First-principles data

triclinic calcium triphosphide [#2] by r²SCAN -> highest zone-centre vibrational wavenumber excluding the longitudinal-optical (LO) shift 462 cm-1, minimum optical vibrational frequency 88 cm-1, vibrational frequency of calcium moving in phase with its own copies 171 cm-1
CsPb2Cl4F [I4/mcm] by r²SCAN+rVV10 -> highest zone-centre vibrational wavenumber excluding the longitudinal-optical (LO) shift 245 cm-1
rhombohedral BaPoF6 [#148] by r²SCAN -> highest zone-centre vibrational wavenumber excluding the longitudinal-optical (LO) shift 512 cm-1
tetragonal Al2TiLi4 [#139] by r²SCAN -> highest zone-centre vibrational wavenumber excluding the longitudinal-optical (LO) shift 370 cm-1, minimum optical vibrational frequency 114 cm-1, root-mean-square vibrational frequency 228 cm-1